{"formula": "tetragonal In₂Ir₂Sr(100) surface", "sg": "P4/nmm", "case": "9.0 Å film", "xc": "DFT-PBEsol", "work function [eV]": 4.0}
{"formula": "monoclinic Ir₅RhB₄(100) surface", "sg": "C2/m", "case": "top layer 2 Ir, then B", "xc": "DFT-r2SCAN", "work function [eV]": 5.5}
{"formula": "CoPd2Ni5", "sg": "Immm", "case": "(001) surface, 7.5 Å film", "xc": "DFT-PBEsol", "work function [eV]": 4.7}
{"formula": "cubic AlRhFeTi(111) surface", "sg": "F4̄3m", "case": "top layer Fe, then Al", "xc": "DFT-r2SCAN", "work function [eV]": 4.2}
{"formula": "monoclinic Mo₂NbS₂Se₄", "sg": "Cm", "case": "free-standing 2D crystal, 1 layer", "xc": "DFT-r2SCAN", "work function [eV]": 5.7}
{"formula": "rhombohedral Fe₇Ta₆(101̄1) surface", "sg": "R3̄m", "case": "8.2 Å film", "xc": "DFT-PBEsol", "work function [eV]": 4.3}
{"formula": "La2GdSi2", "sg": "P4/mbm", "case": "(310) surface", "xc": "DFT-r2SCAN", "work function [eV]": 3.1}
{"formula": "Fe2Pd", "sg": "Fd-3m", "case": "(110) surface", "xc": "DFT-r2SCAN", "work function [eV]": 4.2}
{"formula": "tetragonal RuZrBa₃O₇(101) surface", "sg": "I4mm", "case": "top layer Ba, then O, Ba and O", "xc": "DFT-r2SCAN", "work function [eV]": 1.9}
{"formula": "cubic Ni₁₃Fe₃(111) surface", "sg": "Im3̄m", "xc": "DFT-r2SCAN", "work function [eV]": 5.0}
{"formula": "Ir3Si5", "sg": "P21/c", "case": "(10-1) surface, ending in 4 Si over Ir", "xc": "DFT-r2SCAN", "work function [eV]": 4.8}
{"formula": "trigonal Ga₂Ru₃Hf(101̄0) surface", "sg": "P3̄m1", "case": "top layer a half-occupied layer of HfRu, then RuGa", "xc": "DFT-r2SCAN", "work function [eV]": 4.1}
{"formula": "Hf2Ti3C4", "sg": "C2/m", "case": "(201) surface", "xc": "DFT-r2SCAN", "work function [eV]": 3.5}
{"formula": "orthorhombic SnMnAgS₄(110) surface", "sg": "Imma", "case": "top layer a half-occupied layer of Ag, then S", "xc": "DFT-r2SCAN", "work function [eV]": 5.8}
{"formula": "Ca3Sn", "sg": "P63/mmc", "case": "(0001) surface, 11.1 Å film", "xc": "DFT-PBEsol", "work function [eV]": 3.1}
{"formula": "monoclinic Ag₅Au₇(010) surface", "sg": "C2/m", "case": "8.6 Å film", "xc": "DFT (LDA)", "work function [eV]": 4.9}